DFT results

[DFT-r2SCAN] RhY3O6 (space group R-3, #148), temperature: 600 K: frequency below which heat is carried (50%) = 64 cm-1, frequency below which heat is carried (90%) = 177 cm-1
[DFT-r2SCAN] huntite-type TbAl3B4O12, temperature: 600 K: frequency below which heat is carried (50%) = 129 cm-1, frequency below which heat is carried (90%) = 348 cm-1
[DFT-r2SCAN] Ti2SrO5 (space group C2, #5), temperature: 300 K: frequency below which heat is carried (50%) = 92 cm-1, frequency below which heat is carried (90%) = 420 cm-1
[r2SCAN+rVV10] SnY2Se4 (space group C2/m, #12), temperature: 300 K: frequency below which heat is carried (50%) = 35 cm-1, frequency below which heat is carried (90%) = 127 cm-1
[DFT-r2SCAN] CdCu2SiTeSe3 (space group Cm, #8), temperature: 300 K: frequency below which heat is carried (50%) = 25 cm-1, frequency below which heat is carried (90%) = 56 cm-1
[DFT-r2SCAN] MgTeO4 (space group Cmmm, #65), temperature: 600 K: frequency below which heat is carried (50%) = 110 cm-1, frequency below which heat is carried (90%) = 343 cm-1
[r2SCAN+rVV10] Ag3NbSe4 (space group P-43m), at 300 K: frequency below which heat is carried (50%) = 19 cm-1, frequency below which heat is carried (90%) = 48 cm-1
[r2SCAN+rVV10] TiRa3S5 (space group I4/mcm, #140), temperature: 300 K: frequency below which heat is carried (50%) = 30 cm-1, frequency below which heat is carried (90%) = 138 cm-1
[DFT-r2SCAN] Mg3MnN4 (space group Pmn21), at 600 K: frequency below which heat is carried (50%) = 97 cm-1, frequency below which heat is carried (90%) = 238 cm-1
[DFT-r2SCAN] Ga2Cu2TeSe3 (space group C2, #5), temperature: 300 K: frequency below which heat is carried (50%) = 31 cm-1, frequency below which heat is carried (90%) = 73 cm-1
[DFT-r2SCAN] Sn2RuNiNb2 (space group I-42d, #122), temperature: 300 K: frequency below which heat is carried (50%) = 68 cm-1, frequency below which heat is carried (90%) = 162 cm-1